HSE06 run on KAlPaN3 (Cmcm) finished: computed bandgap = 3.54 eV
HSE06 run on In5AuLa (P4/mmm) finished: C33 = 109.1 GPa, C44 = 17.96 GPa, ν_VRH = 0.310, polycrystalline longitudinal sound velocity = 3.345 km/s, transverse elastic wave velocity in the polycrystal = 1.755 km/s, Debye temperature (elastic) = 198.1 K
r2SCAN run on ScRu4Sn3 (I4/mmm) finished: computed band-gap energy (incl. SOC) = 0.00 eV
r2SCAN run on ZnSr2S3 (Pnma), electron self-trapping (remark: no self-trapped carrier was found) finished: trapping energy = 0.00 eV
r2SCAN run on Zn4Pt3Mg2 (C2/m) finished: plasma energy = 6.16 eV, root-mean-square Fermi velocity = 8.52 ×10⁵ m/s, ρλ = 11.5 ×10⁻¹⁶ Ω m², minimum plasma frequency = 5.84 eV, ωp,max = 6.39 eV, best-axis ρλ = 10.5 ×10⁻¹⁶ Ω m²
r2SCAN+rVV10 run on GeS (P63mc), at 600 K finished: grain-interior phonon thermal conductivity parallel to a at 100 nm grain size = 2.5 W/(m·K), b-axis κph within one 100 nm crystallite = 2.5 W/(m·K), κL ∥ c (within one 100 nm grain) = 0.65 W/(m·K)
r2SCAN+rVV10 run on MoS2 monolayer/Sc(0001) (remark: the sheet didn't stay whole) finished: work of adhesion W_adh for rigid separation = 2.43 J/m², interlayer spacing at the contact = 2.11 Å, contact work function = 3.70 eV, vacuum level shift on adding the 2D layer = 1.13 eV
r2SCAN+rVV10 run on ordered CdTe0.5Se0.5 (R3m) finished: ΔE_hull = 19 meV atom⁻¹, energy of cohesion = 2.57 eV per atom, theoretical density = 5.70 g/cm3, formation energy per atom including spin-orbit coupling = -0.597 eV per atom
r2SCAN+rVV10 run on Bi2PdRhSr (P2_1/m) finished: 4d-projected local density of states at the Fermi level per eV per strontium atom = 0.32, 4d-projected local density of states at the Fermi level per eV per rhodium atom = 0.79, 4d-projected local density of states at the Fermi level per eV per palladium atom = 0.22, 6s-projected local density of states at the Fermi level per eV per bismuth atom = 0.040, 6p-projected local density of states at the Fermi level per eV per bismuth atom = 0.44
r2SCAN run on La3Se4O12F (P6_3mc) finished: ν of the strongest IR band = 674 1/cm, IR intensity of the most intense mode = 3264 km/mol, ΣI_IR = 11569 km/mol, frequency of the highest polar LO mode = 862 1/cm
r2SCAN run on tetragonal CrB finished: αa (300 K) = 7.9 ×10⁻⁶ K⁻¹, thermal expansion coefficient along the b axis at 300 K = 7.9 ×10⁻⁶ K⁻¹, axial thermal expansivity αc at 300 K = 4.2 ×10⁻⁶ K⁻¹ [measured: CrB (Cmcm): linear thermal expansion coefficient 12.3 10⁻⁶/K (300 to 1300 K); CrB (CrB type, Cmcm): linear thermal expansion coefficient 12.3 10⁻⁶/K]
r2SCAN with HSE06 band edges run on LaVO4 (P21/c), V vacancy finished: double donor level (+2/+1) below Ec = 2.98 eV, donor level (+1/0) below Ec = 2.83 eV, transition level (0/-2) above Ev = 2.79 eV, transition level (0/-2) below Ec = 2.37 eV
r2SCAN run on ordered Ba0.5Sr4.5Be2TiN6 (P4/nmm) finished: magnetization M = 0.00 Bohr magnetons per atom
r2SCAN run on Ga4Rh2Zr3 (P-6) finished: interband imaginary permittivity ε″ at 3 eV = 16, interband imaginary permittivity ε″ at 5 eV = 10
SevenNet-0 (machine-learned potential) run on ordered Ba0.5Sr0.5NiSn (Cm), 1 + 1 superlattice finished: ΔHf = -0.48 eV per atom
r2SCAN+rVV10 shifted to the HSE06 gap run on C4H8N10O6 (P-1) finished: direct-transition absorption onset at α = 1 × 10⁴ cm⁻¹ = 3.35 eV, computed absorption onset relative to the band gap = 0.11 eV, direct-transition absorption onset at α = 10 × 10⁴ cm⁻¹ = 3.65 eV, 589 nm absorption coefficient due to k-conserving transitions = 0.00 per μm, ideal solar conversion efficiency of a 0.5 micron thick PV cell without phonon-assisted absorption = 1.7 %
r2SCAN run on Ag2Pt5Mn (I4/mmm) finished: interband imaginary permittivity ε″ at 3 eV = 12, interband imaginary permittivity ε″ at 5 eV = 4.8
r2SCAN run on Al2RuTi (F-43m) finished: shear elastic modulus = 62.8 GPa, modulus of elasticity in tension = 168 GPa, Poisson coefficient = 0.34, theoretical density = 5.89 g/cm3, inverse volume compressibility = 174 GPa, Ranganathan–Ostoja-Starzewski anisotropy index = 4.9
r2SCAN+rVV10 run on Al(111) on top of Xe(111) finished: shortest film–substrate distance = 4.04 Å, interface dipole potential = 0.215 eV
r2SCAN+rVV10 run on vacancy-ordered double perovskite TcCs2Cl6 finished: EFG Vzz (Cs) = 0.031 ×10²¹ V/m², asymmetry parameter of the electric field gradient at Cs = 0.00, Cs quadrupolar coupling constant CQ (absolute value) = 0.0026 MHz, frequency of the uppermost Cs NQR line = 0.0006 MHz, EFG Vzz (Tc) = 0.00 ×10²¹ V/m², EFG Vzz (Cl) = 14.6 ×10²¹ V/m²
r2SCAN+rVV10 run on ErBr3 (C2/m) finished: in-plane conduction-band effective mass = 0.89 m₀, conduction-band density-of-states effective mass = 1.2 m₀, effective density of states at the conduction band edge at 300 K = 3.4e+19 cm^-3, energy separation between the two lowest conduction bands = 0.21 eV, hole mass = 1.7 m₀, hole mass mh along the layers = 4.2 m₀
r2SCAN run on Pd4B (I41/amd) finished: EFG Vzz (Pd) = 5.72 ×10²¹ V/m², asymmetry parameter of the electric field gradient at Pd = 0.16, Pd quadrupolar coupling constant CQ (absolute value) = 91.3 MHz, frequency of the uppermost Pd NQR line = 27.2 MHz, EFG Vzz (B) = 0.94 ×10²¹ V/m², asymmetry parameter of the electric field gradient at B = 0.00
r2SCAN run on CuSbS (Pnma) finished: compression modulus = 63 GPa
r2SCAN run on Gd2Pb2O7 (Fd-3m) finished: mean local plus induced spin moment per Gd atom = 7 μ_B